Simulation summary

We ran r2SCAN+rVV10 on the RbLaO₂(0001) [R-3m]/CaBr₂(010) [Pnnm] interface, coincidence cell 2 and found that its work of separation is 0.121 J/m², its shortest distance across is 3.49 Å and its interface dipole is -0.840 eV. When Sr₂OCN₂ (R-3m, #166) (300 K) is calculated with r²SCAN, the lattice thermal conductivity is 4.5 W/(m K), the isotopically pure lattice thermal conductivity is 4.5 W/(m K), the lattice thermal conductivity in 100 nm grains is 3.4 W/(m K), the lattice thermal diffusivity is 2.4 mm²/s, the isochoric heat capacity is 1.88 MJ/(m³ K) and the heat capacity weighted anharmonic linewidth percent of frequency is 3.8. We ran r2SCAN+rVV10 on EuCa₃Br₈ (R-3m, #166) and found that its hole mass (in the ab plane) is 10 m_e. We ran r²SCAN on PbRuLa₃ (Cmcm, #63) and found that its largest atomic moment is 0.06 μB, its magnetisation is 0.04 T and its size of the spin polarisation at Fermi level is 20 %.